Calculated properties

Q: What does r2SCAN give for Al6Ni5Cr (Cmmm)?
A: The mean atoms-in-molecules (AIM) charge on Cr is -0.34 e, the mean atoms-in-molecules (AIM) charge on Ni is -1.93 e and the mean atoms-in-molecules (AIM) charge on Al is 1.66 e.